Simulation summary

UGeO4 (I41/a) by PBEsol -> conventional cell volume 284.3 Å³, number of atoms in the cell 24